Calculated properties

1. orthorhombic SnCu2O5 in Cmcm: r2SCAN+rVV10 theoretical electronic band gap 0.79 eV